Calculated properties

Task: estimate the PBE+U result for Rb2Sb2Ni2O7 in P-3m1.
Answer: total magnetization per formula unit 0.00 Bohr magnetons

Q: What does r²SCAN give for tetragonal Ba6MgNi2W3O18 in I4/mmm?
A: The total magnetization per formula unit is 0.00 Bohr magnetons.

Q: What does r2SCAN+rVV10 give for rhombohedral BiAsTe2Se in R3m?
A: The total magnetization per formula unit is 0.00 Bohr magnetons.

Task: estimate the r²SCAN result for LiCuAl2 in Fm-3m.
Answer: total magnetization per formula unit 0.00 Bohr magnetons